Computed values

When Rb3Sc2PaS6 (C2/m) is calculated with r2SCAN+rVV10, the ωp is 1.22 eV, the rms electron group velocity at EF is 1.75 ×10⁵ m/s, the electrical resistivity times electron MFP is 63.3 ×10⁻¹⁶ Ω m², the smallest intraband plasma frequency is 0.48 eV, the max. plasma freq. is 1.45 eV and the ρλ along the most favorable axis is 45.6 ×10⁻¹⁶ Ω m².
When rhombohedral Ag₇ZnF₁₂ (R-3, #148) is calculated with r²SCAN, the ωp is 0.77 eV, the rms electron group velocity at EF is 1.21 ×10⁵ m/s, the electrical resistivity times electron MFP is 106 ×10⁻¹⁶ Ω m², the smallest intraband plasma frequency is 0.74 eV, the max. plasma freq. is 0.78 eV and the ρλ along the most favorable axis is 105 ×10⁻¹⁶ Ω m².
When rhombohedral Sc₄RuPd₂Sn (R-3m, #166) is calculated with r²SCAN, the ωp is 2.87 eV, the rms electron group velocity at EF is 4.42 ×10⁵ m/s, the electrical resistivity times electron MFP is 28.7 ×10⁻¹⁶ Ω m², the smallest intraband plasma frequency is 2.77 eV, the max. plasma freq. is 2.91 eV and the ρλ along the most favorable axis is 27.5 ×10⁻¹⁶ Ω m².
We ran r2SCAN+rVV10 on rhombohedral La₂Ge₂Se (R-3m, #166) and found that its ωp is 3.71 eV, its rms electron group velocity at EF is 5.69 ×10⁵ m/s, its electrical resistivity times electron MFP is 23.4 ×10⁻¹⁶ Ω m², its smallest intraband plasma frequency is 1.88 eV, its max. plasma freq. is 4.34 eV and its ρλ along the most favorable axis is 17.7 ×10⁻¹⁶ Ω m².
When orthorhombic Mg₃RhIn₂ (Cmmm, #65) is calculated with r²SCAN, the ωp is 5.78 eV, the rms electron group velocity at EF is 8.33 ×10⁵ m/s, the electrical resistivity times electron MFP is 13.7 ×10⁻¹⁶ Ω m², the smallest intraband plasma frequency is 5.38 eV, the max. plasma freq. is 5.99 eV and the ρλ along the most favorable axis is 13.1 ×10⁻¹⁶ Ω m².
When hexagonal NdAuSb (P6₃/mmc, #194) is calculated with r²SCAN, the ωp is 0.84 eV, the rms electron group velocity at EF is 4.08 ×10⁵ m/s, the electrical resistivity times electron MFP is 327 ×10⁻¹⁶ Ω m², the smallest intraband plasma frequency is 0.73 eV, the max. plasma freq. is 0.88 eV and the ρλ along the most favorable axis is 297 ×10⁻¹⁶ Ω m².
When Ti2PtN (R-3m) is calculated with r²SCAN, the ωp is 4.36 eV, the rms electron group velocity at EF is 4.17 ×10⁵ m/s, the electrical resistivity times electron MFP is 11.7 ×10⁻¹⁶ Ω m², the smallest intraband plasma frequency is 2.25 eV, the max. plasma freq. is 5.09 eV and the ρλ along the most favorable axis is 8.68 ×10⁻¹⁶ Ω m².
We ran r²SCAN on tetragonal ErNi₁₀Si₂ (P4/nmm, #129) and found that its ωp is 2.94 eV, its rms electron group velocity at EF is 2.22 ×10⁵ m/s, its electrical resistivity times electron MFP is 14.7 ×10⁻¹⁶ Ω m², its smallest intraband plasma frequency is 2.69 eV, its max. plasma freq. is 3.06 eV and its ρλ along the most favorable axis is 13.8 ×10⁻¹⁶ Ω m².
We ran r²SCAN on Sr2CuIn (Amm2) and found that its ωp is 3.74 eV, its rms electron group velocity at EF is 4.78 ×10⁵ m/s, its electrical resistivity times electron MFP is 18.3 ×10⁻¹⁶ Ω m², its smallest intraband plasma frequency is 2.06 eV, its max. plasma freq. is 5.13 eV and its ρλ along the most favorable axis is 10.9 ×10⁻¹⁶ Ω m².
We ran r²SCAN on La5CO4 (I4/m) and found that its ωp is 4.99 eV, its rms electron group velocity at EF is 7.04 ×10⁵ m/s, its electrical resistivity times electron MFP is 14.2 ×10⁻¹⁶ Ω m², its smallest intraband plasma frequency is 4.84 eV, its max. plasma freq. is 5.29 eV and its ρλ along the most favorable axis is 12.7 ×10⁻¹⁶ Ω m².
We ran r²SCAN on orthorhombic Ir₆Ga₅Al (Immm, #71) and found that its ωp is 4.61 eV, its rms electron group velocity at EF is 6.77 ×10⁵ m/s, its electrical resistivity times electron MFP is 19.1 ×10⁻¹⁶ Ω m², its smallest intraband plasma frequency is 4.50 eV, its max. plasma freq. is 4.80 eV and its ρλ along the most favorable axis is 18.5 ×10⁻¹⁶ Ω m².
We ran r²SCAN on TaMoAu (P21/m) and found that its ωp is 3.03 eV, its rms electron group velocity at EF is 3.01 ×10⁵ m/s, its electrical resistivity times electron MFP is 17.6 ×10⁻¹⁶ Ω m², its smallest intraband plasma frequency is 2.57 eV, its max. plasma freq. is 3.32 eV and its ρλ along the most favorable axis is 15.0 ×10⁻¹⁶ Ω m².
When hexagonal ScMg₂ (P6/mmm, #191) is calculated with r²SCAN, the ωp is 4.56 eV, the rms electron group velocity at EF is 4.67 ×10⁵ m/s, the electrical resistivity times electron MFP is 12.4 ×10⁻¹⁶ Ω m², the smallest intraband plasma frequency is 4.34 eV, the max. plasma freq. is 4.97 eV and the ρλ along the most favorable axis is 10.2 ×10⁻¹⁶ Ω m².
We ran r²SCAN on orthorhombic Ru₂Rh (Cmcm, #63) and found that its ωp is 6.62 eV, its rms electron group velocity at EF is 5.20 ×10⁵ m/s, its electrical resistivity times electron MFP is 6.37 ×10⁻¹⁶ Ω m², its smallest intraband plasma frequency is 4.67 eV, its max. plasma freq. is 7.46 eV and its ρλ along the most favorable axis is 5.01 ×10⁻¹⁶ Ω m².
When tetragonal VAgGa (P4/nmm, #129) is calculated with r²SCAN, the ωp is 3.53 eV, the rms electron group velocity at EF is 3.94 ×10⁵ m/s, the electrical resistivity times electron MFP is 18.8 ×10⁻¹⁶ Ω m², the smallest intraband plasma frequency is 0.55 eV, the max. plasma freq. is 4.31 eV and the ρλ along the most favorable axis is 12.7 ×10⁻¹⁶ Ω m².
When cubic ordered Hf₀.₅Zr₀.₅Nb₂ (F-43m, #216) is calculated with r²SCAN, the ωp is 4.40 eV, the rms electron group velocity at EF is 2.86 ×10⁵ m/s, the electrical resistivity times electron MFP is 7.97 ×10⁻¹⁶ Ω m² and the degree of spin polarization of the current is -7 %.